Simulation summary

beta-tin Si (I41/amd) by r2SCAN → cell volume V (4 atoms) 60.96 Å³, volume per atom 15.24 Å³
ZrTi3O8 (C2/m) by PBE → cell volume V 269.6 Å³, number of formula units Z 2, volume per atom 11.24 Å³
ZrTaSi (I4/mmm) by PET-OMAD-S (machine-learned potential) → cell volume V (Z = 4) 213.3 Å³, volume per atom 17.77 Å³
magnetite (ferroferric oxide) (Fd-3m) by PBEsol → cell volume V 566.7 Å³, number of formula units Z 8
ZnGeO2 (P4/nmm) by MACE-MPA-0 (machine-learned potential) → cell volume V (Z = 2) 118.8 Å³
CsTlSe (C2/m) by AM05 → cell volume V (Z = 4) 501.5 Å³, volume per atom 41.79 Å³
AgAl7F24 (P-1) by r²SCAN0 → cell volume V (Z = 1) 345.6 Å³
Pb3CdS4 (Pmmm) by r²SCAN+rVV10+SOC → cell volume V 196.2 Å³, number of formula units Z 1
Ba2GeAs2 (P21/c) by r2SCAN → cell volume V 637.2 Å³, number of atoms in the cell 20
Pd3P (Pnma) by r2SCAN → cell volume V (16 atoms) 234.6 Å³
Fe2Co2Ni3Pt (I4mm) by PBEsol → cell volume V (16 atoms) 180.2 Å³
HfMoS3Te (P3m1) by rVV10 → cell volume V (Z = 1) 131.7 Å³
ScCoTe (P4/nmm) by SevenNet-l3i5 (machine-learned potential) → cell volume V 119.8 Å³, number of atoms in the cell 6
Mg4Au5Sb (P4/mmm) by r2SCAN → cell volume V 185.0 Å³, number of formula units Z 1, volume per atom 18.50 Å³
Co3NiSn2 (Amm2) by PBEsol → cell volume V 159.7 Å³, number of formula units Z 2
SnSi11 (Cm) by GFN1-xTB (tight binding) → cell volume V (24 atoms) 542.9 Å³